We ran PBEsol+SOC on Ba₂CoSn in R3m, no. 160 and found that its net spin moment is 0.24 μ_B/atom.

When ScCo3Ga2 in P6/mmm is calculated with r²SCAN, the closest Co–Co contact distance is 2.36 Å, the minimum Co–Ga interatomic distance is 2.43 Å, the minimum Sc–Co interatomic distance is 2.72 Å and the minimum Sc–Ga interatomic distance is 2.95 Å.

We ran r²SCAN on Cu₂Al₂TeS₃ in C2, no. 5 and found that its energy above the ground-state hull is 46 meV/atom, its cohesive energy is 4.05 eV per atom, its ρ_calc is 4.13 g cm⁻³ and its energy of formation including the spin-orbit interaction is -0.786 eV per atom.

We ran r2SCAN+rVV10 on C₁₄H₁₅NO₅ in P1, no. 1 and found that its N 2p orbital occupancy per atom is 3.5 and its VBM-referenced center of mass of the occupied N 2p partial DOS is -7.61 eV.

We ran HSE06 on N incorporated on the Te sublattice (N_Te) in Zn₃TeS₂ in Cc, no. 9 and found that its E(0/-) - E_VBM is 0.07 eV and its E_CBM - E(0/-) is 2.50 eV.

We ran r2SCAN with HSE06 band edges on Se vacancy in Ag2SiSe3 in P21/c (site 4e at 0.04 0.75 0.85, in the growth that favours it most) (remark: further charges may be stable) and found that its midgap formation energy is 1.38 eV.

We ran r2SCAN+U on rhombohedral perovskite PrNiO₃ (remark: 4f moments left out) and found that its slope of ln(magnetic moment) vs. ln(volume) is 1.40 and its bulk modulus (K) is 181 GPa.

We ran HSE06 on O on S's site in BiS2 in C2/m (site 4i at 0.16 0 0.84) and found that its E(4+/0) - E_VBM is 0.30 eV and its E_CBM - E(4+/0) is 1.39 eV.

We ran PET-OMat-S (machine-learned potential) on zincblende cadmium selenide in F4̄3m, no. 216 (under biaxial strain of -2% in the (110) plane) and found that its lowest zone-centre optic mode frequency (negative when imaginary) is 160.8 cm^-1.

When CdSbBr in P2₁/m, no. 11 is calculated with rev-vdW-DF2, the energy barrier for interlayer sliding is 10.15 meV Å⁻² and the sliding barrier ΔE_slide (larger value if there are two inequivalent gaps) is 10.15 meV Å⁻².

When In on Cd's site in Cd2ZnS3 in Imm2 is calculated with r2SCAN with HSE06 band edges, the E(+/0) - E_VBM is 2.34 eV and the E_CBM - E(+/0) is 0.03 eV.

We ran r2SCAN+D4 on LaBiAl2O6 in R3 (+3% biaxial strain in the (0001) plane) and found that its lowest zone-centre optic mode frequency (negative when imaginary) is 68.45 cm^-1, its mean electronic dielectric constant ε∞ is 5.002, its static refractive index n(0) averaged over directions is 2.236 and its ne − no is -0.045.